First-principles data

Q: What does r2SCAN+U+rVV10 give for NiGaAlO4 [Imma]?
A: The volume is 9.6 Å³/atom.